Simulation summary

crystal & symmetry & theory & result \\
\hline
orthorhombic ErP$_5$O$_{14}$ & - & r²SCAN shifted to the HSE06 gap & RI (long-wavelength limit) 1.61; electronic part of the relative permittivity (ε$_{el}$) 2.60; n(589 nm) 1.62; long-wavelength refractive-index anisotropy 0.022; double refraction for 589 nm light 0.023; ν$_d$ 82 \\
CsCO2N4 & P-1 & r²SCAN shifted to the HSE06 gap & RI (long-wavelength limit) 1.87; electronic part of the relative permittivity (ε$_{el}$) 3.49; n(589 nm) 2.00; long-wavelength refractive-index anisotropy 0.706; double refraction for 589 nm light 0.883; optical absorption edge at 1 μm⁻¹ (direct transitions only) 2.69 eV \\